DFT results

| compound | space group | method | average linear thermal expansion coefficient at room temperature (HSE06, full QHA) [ppm/°C] |
|---|---|---|---|
| BeSe₂Zn | I4̄2d, #122 | fully quasi-harmonic phonons in HSE06 (with r2SCAN's k-mesh correction) | 8.2 |